DFT results

| Compound | Symmetry | Method | Result |
|---|---|---|---|
| Ta6TeS3 | Amm2, orthorhombic | rev-vdW-DF2 | unit cell volume 380.0 Å³; number of formula units Z 2 |
| K4I3Cl | Pm-3m, cubic | PBE | cell volume 347.1 Å³; number of formula units Z 1 |
| In2NiSn | P4/mmm | PBE | cell volume V (Z = 1) 84.62 Å³; volume per atom 21.16 Å³ |
| In2GaSb3 | I-4m2, tetragonal | PBE | unit cell volume 407.8 Å³; number of formula units Z 2 |
| Tm4Fe4Ge7 | Fmm2, orthorhombic | PBE | conventional cell volume (Z = 8) 2020 Å³; volume per atom 16.83 Å³ |
| Pt2CuAl6 | P-3m1 | PBEsol | cell volume 149.8 Å³; number of formula units Z 1 |
| In3GaSb4 | I-42m, tetragonal | PBEsol | unit-cell volume 1057 Å³; number of formula units Z 4 |
| Ru2Ni2Cu | C2/m, monoclinic | PET-OMat-S (machine-learned potential) | unit cell volume (10 atoms) 123.4 Å³ |
| vanadium dioxide | Pmn2_1, orthorhombic | PBE | cell volume 53.64 Å³; number of formula units Z 2 |
| TiW2Cr | F-43m, cubic | r²SCAN | unit-cell volume 240.0 Å³; number of atoms in the cell 16; volume per atom 15.00 Å³ |
| Al2SiTe | I-42d, tetragonal | PBEsol | unit cell volume (16 atoms) 419.4 Å³ |
| aluminum chloride | C2/m, monoclinic | r2SCAN-L | unit-cell volume (Z = 4) 365.1 Å³ |
| PbO | Fm-3m | HSE06 | volume of the unit cell 140.8 Å³; number of formula units Z 4; volume per atom 17.60 Å³ |
| Li2Nb4O11 | C2/c | r2SCANh | unit cell volume (68 atoms) 814.0 Å³ |
| Ba4ClF7 | Pm, monoclinic | r²SCAN | unit cell volume (12 atoms) 247.2 Å³; volume per atom 20.60 Å³ |
| Ni2H | Pn-3m, cubic | r²SCAN | cell volume 49.02 Å³; number of atoms in the cell 6 |
| B-tantalum pentoxide | - | PBEsol | cell volume (Z = 4) 335.0 Å³ |
| B19 TiPd | Pmma, orthorhombic | LDA | unit cell volume (Z = 2) 58.61 Å³ |
| Mg2AgGaSe4 | I-42m | PBEsol | volume of the conventional unit cell 403.2 Å³; number of atoms in the cell 16 |
| Y3C | R-3m, rhombohedral | rev-vdW-DF2 | unit cell volume (hexagonal axes, 12 atoms) 299.5 Å³ |
| Zr2PdBi3 | P-4m2 | optB88-vdW | unit cell volume 147.5 Å³; number of atoms in the cell 6 |
| RaNi2Ge | P6_3/mmc, hexagonal | r²SCAN | conventional cell volume (8 atoms) 171.3 Å³; volume per atom 21.41 Å³ |
| ordered Sc0.5Al0.5N | C2/m, monoclinic | r²SCAN | unit cell volume 158.6 Å³; number of atoms in the cell 16; volume per atom 9.915 Å³ |
| K2OsO2F4 | C2/m | MACE-MPA-0 (machine-learned potential) | cell volume V (18 atoms) 301.7 Å³ |
| hexagonal diamond silicon | P6_3/mmc, hexagonal | LDA | unit cell volume (4 atoms) 78.92 Å³ |
| Y2ThUAs4 | P2/m | r2SCAN+rVV10 | unit-cell volume 202.4 Å³; number of atoms in the cell 8; volume per atom 25.30 Å³ |
| VSn2S3Se3 | R3 | r2SCAN+D3(BJ) | cell volume (hexagonal axes, 27 atoms) 622.8 Å³ |
| PtCo4Ni3 | Pmm2, orthorhombic | r²SCAN | conventional cell volume (8 atoms) 90.97 Å³ |
| SrCa2PdAl3Ge2 | Amm2, orthorhombic | r²SCAN | volume of the unit cell 383.3 Å³; number of formula units Z 2 |
| ordered Sc0.5Al0.5BN2 | P3m1, trigonal | PET-MAD-S 1.6 (machine-learned potential) | unit cell volume 72.84 Å³; number of atoms in the cell 8 |
| RbBiTe2 | R-3m | rSCAN | conventional cell volume (hexagonal axes, 12 atoms) 471.7 Å³ |
| CuInSnSe4 | I-4, tetragonal | r2SCANh | volume of the unit cell (14 atoms) 377.7 Å³ |